r2SCAN + SOC gives CB electrons in cubic antiperovskite Ca₃PN a Seebeck coefficient α for a doping density of 1e+18/cm³ at 600 K of -535 uV/K, a Seebeck coefficient α for a doping density of 1e+19/cm³ at 600 K of -339 uV/K, a Seebeck coefficient α for a doping density of 1e+20/cm³ at 600 K of -158 uV/K and a Seebeck coefficient α for a doping density of 1e+21/cm³ at 600 K of -49 uV/K. GW (G0W0@r2SCAN) gives rhombohedral GaBPAs [#160] (biaxial ε∥ = -1.2%, (0001) plane) a calculated Eg (direct) of 2.247 eV.